* La2PtLi [Pmc21]: PET-OMat-S (machine-learned potential) unit cell volume 212.8 Å³, number of formula units Z 2, volume per atom 26.60 Å³
* sodium tetrafluoroferrate [I41/a]: r2SCAN+U unit cell volume 295.7 Å³, number of formula units Z 4, volume per atom 12.32 Å³
* CsRb3Ba4As2Sb2 [I4mm]: PBEsol unit cell volume 1098 Å³, number of formula units Z 2
* B2 ZnPd [Pm-3m]: r²SCAN unit cell volume (Z = 1) 28.09 Å³
* Zn3NiTiSiO8 [R3m]: PBEsol unit cell volume (hexagonal axes, 42 atoms) 421.9 Å³
* AlInO2Cl2 [Pmm2]: rVV10 unit cell volume (6 atoms) 104.7 Å³, volume per atom 17.45 Å³
* InSnBr3 [R3c]: HSE06 unit cell volume (hexagonal axes) 1240 Å³, number of atoms in the cell 30, volume per atom 41.34 Å³
* K2CdGeSe4 [I-4]: LDA unit cell volume 450.6 Å³, number of atoms in the cell 16, volume per atom 28.16 Å³
* sodium metaphosphate [P-1]: r²SCAN unit cell volume (30 atoms) 377.4 Å³
* Y2CoMnO6 [P21/c]: PBE+U unit cell volume 225.0 Å³, number of formula units Z 2
* Zr2AsTe [R3m]: r²SCAN unit cell volume (hexagonal axes, Z = 3) 271.0 Å³
* Al2BP3 [Imm2]: optB88-vdW unit cell volume (12 atoms) 210.3 Å³, volume per atom 17.53 Å³